compound & functional & remark & result \\
\hline
4H-SiC:Al ([Al] = 10^17.5 cm⁻³, growth temperature 2175 °C, anion share 1) & our DFT code (r2SCAN) & - & log10 of the holes per cm³ 17.09; acceptor level 0.160 eV; log10 of the compensating charge per cm³ 13.62; supersaturation -2.21 eV \\
WSe2 doped to 10^20.5 cm⁻³ with niobium, grown at 1100 °C in 10^0 bar of hydrogen with the anion chemical potential a fraction 0.5 of the way from the anion-poor to the anion-rich limit, and subsequently annealed at 800 °C & VASP (PBEsol with hybrid band edges) & - & log10 of the holes per cm³ 20.50; acceptor level 0.139 eV; log10 of the solubility per cm³ 20.93; supersaturation -0.245 eV \\
10^19.8 cm⁻³ Na-doped SnS from growth at 600 °C and anion share 1 & HSE (33% exact exchange) defect energies in mass action & - & log10 of the holes per cm³ 19.83; log10 of the compensating charge per cm³ 16.04; log10 of the solubility per cm³ 20.02; supersaturation -0.0837 eV \\
InAs doped to 10^19.45 cm⁻³ with magnesium, grown at 900 °C in 10^−1 bar of hydrogen with the anion chemical potential a fraction 0.66 of the way from the anion-poor to the anion-rich limit, and subsequently annealed at 450 °C & VASP (PBEsol) & - & log10 of the holes per cm³ 19.45; log10 of the compensating charge per cm³ 16.71; log10 of the solubility per cm³ 20.42; supersaturation -0.364 eV \\
550 °C-annealed WSe2 with a WS2 content of 30% and tantalum doping of 10^20.62 cm⁻³ (growth conditions: 1100 °C, anion share 0.7, 10^−4 bar hydrogen) & VASP (PBEsol with hybrid band edges) & hydrogen from H2 or its compound with the anion, whichever gives it the lower chemical potential & log10 of the holes per cm³ 20.62; log10 of the solubility per cm³ 20.75; supersaturation -0.0845 eV \\
10^16.9 cm⁻³ Zn-doped GaSe from growth at 550 °C and anion share 1 & our DFT code (r2SCAN) & - & log10 of the holes per cm³ 16.53; log10 of the solubility per cm³ 16.98; supersaturation -0.0250 eV \\
10^19.47 cm⁻³ Ta-doped WS2 from growth at 750 °C and anion share 0.6 & HSE06 defect energies with mass action & - & log10 of the holes per cm³ 18.23; supersaturation -0.620 eV \\
10^19.5 cm⁻³ Li-doped ZnTe from growth at 1000 °C and anion share 0.85 & VASP (PBEsol) & - & log10 of the holes per cm³ 19.61; acceptor level 0.0447 eV; log10 of the solubility per cm³ 21.11; supersaturation -0.476 eV \\
as-grown Ge:B (B concentration 10^18.9 cm⁻³, growth at 900 °C) & our DFT code (r2SCAN) & - & log10 of the holes per cm³ 18.91; acceptor level 0.00697 eV; supersaturation -0.0176 eV \\
10^20.3 cm⁻³ Nb-doped MoS2 from growth at 700 °C and anion share 0.7 & VASP (PBEsol) & - & log10 of the holes per cm³ 20.30; acceptor level 0.0980 eV; log10 of the solubility per cm³ 20.64; supersaturation -0.182 eV \\
10^20.1 cm⁻³ Zn-doped GaSb from growth at 500 °C and anion share 0.7 & VASP (PBEsol with hybrid band edges) & - & log10 of the holes per cm³ 20.10; log10 of the solubility per cm³ 20.20; supersaturation -0.0498 eV \\
10^17.3 cm⁻³ Be-doped GaSb from growth at 500 °C and anion share 0.2 & our DFT code (r2SCAN) & - & log10 of the holes per cm³ 19.04; log10 of the solubility per cm³ 19.89; supersaturation -0.534 eV \\